compound, symmetry, method, CIELAB lightness, colour parameter a*, "CIELAB b* (+ yellow, − blue)", metric chroma C*ab
full-Heusler Mn2TiSi, -, r2SCAN, 78, 1, 1, 1
TiWSi, "Pnma, no. 62", r2SCAN, 79, -2, 4, 4
Ba2RuPtP, "P4/nmm, no. 129", r2SCAN+rVV10, 65, -1, -7, 7
Sc2RhZn, "Fm-3m, no. 225", r2SCAN, 64, 7, -5, 8
YScNiZn, "F-43m, no. 216", r2SCAN, 70, -1, -5, 5
Ba2Cu6GaSi, "R-3m, no. 166", r2SCAN, 77, 2, 6, 6
HfTa3Co2, Fmm2, r2SCAN, 81, 2, 3, 3
Nb3Te2, "P21/m, no. 11", r2SCAN, 76, 0.00, 2, 2
Ag6ZnGa2, "C2/m, no. 12", r2SCAN, 89, 1, 5, 5
SrAu10Bi, "Pmmm, no. 47", r2SCAN, 81, 2, 10, 10
Ti5Mo4In, P4/mmm, r2SCAN, 77, 1, 0.00, 1
Bi2HgNpO8, "Cmmm, no. 65", r2SCAN, 53, -4, -7, 8
LaMg5Zn2, Immm, r2SCAN, 86, 0.00, 5, 5
V6W5Al, "Immm, no. 71", r2SCAN, 80, 2, 3, 4
Ti3SiCN, "P-3m1, no. 164", r2SCAN, 78, 1, 4, 4
NiIr4CuGa2, "P4/mmm, no. 123", r2SCAN, 79, -1, 2, 2